1. Tl2GeCl4F2 in C2/m: r2SCAN+rVV10 me* (DOS) 1.6 m0, conduction-band effective DOS at 300 K 5.2e+19 per cm³, energy separation to the next conduction band 1.82 eV, effective hole mass 1.3 m0, density-of-states mass md* for holes 5.0 m0, effective density of states for holes at T = 300 K 2.8e+20 per cm³
2. NbO₇Sc₂Si in Cm, No. 8: PET-OMat-S (machine-learned potential) min. optical phonon freq. at Γ (imag. as negative) 88.45 cm-1
3. orthorhombic perovskite lanthanum gallate, T = 300 K: r2SCAN cubic-to-harmonic force ratio in percent at classical thermal displacements 14, % of heat-carrying phonon scattering from 4ph processes 9, percentage of κ_lat carried by phonon coherences 13
4. Y3ZnS2 in Immm: r2SCAN shear modulus 48.1 GPa, modulus of elasticity in tension 120 GPa, Poisson's ratio 0.25, mass density 4.90 g/cc, modulus of hydrostatic compression 79.8 GPa, A^U 1.0
5. MgMnO₆Sc₂ in R3̄, No. 148: r2SCAN+U opposite-spin valence band edge below the VBM 0.04 eV, spin splitting between the conduction band edges 0.57 eV
6. D022 niobium trialuminide, T = 600 K: r2SCAN v_median of heat carriers along the axis of largest κ 2.8 km s⁻¹, median lifetime of heat-carrying phonons along the direction of highest thermal conductivity 4.5 ps
7. magnesium orthosilicate in I4̄2d, No. 122: AM05 ε∞ (isotropic average) 2.761, direction-averaged n(0) 1.662, ne − no -0.011; vs experimental value: Mg2SiO4 (forsterite, Pnma): size of the birefringence = 0.035 (at 589 nm); Mg2SiO4 (olivine): refractive index = 1.651 (at 589 nm, mean index)
8. Co₂NiZn in P4mm, No. 99: r2SCAN largest on-site spin moment (sphere-integrated) 2.02 μB
9. BiFeO₄ in I4₁/a, No. 88: r2SCAN+U net spin moment 0.00 Bohr magnetons per atom
10. Al₂C₂Cr₃Ta in P3m1, No. 156: r2SCAN + SOC magnetocrystalline anisotropy constant 1.40 MJ/m³, MCA energy 0.28 meV per magnetic atom
11. Ca₄S₅Sn in I4, No. 79: r2SCAN Ca RMS displacement per axis at 0 K 0.052 Å, Sn RMS displacement per axis at 0 K 0.043 Å, S RMS displacement per axis at 0 K 0.054 Å
12. nickel aluminum oxide in I4₁/amd, No. 141, indium at the aluminum position, 1 out of 8: PBEsol+DMFT maximum PM-phase persistent d-shell moment 1.922 μB, max. instantaneous d moment 1.944 μB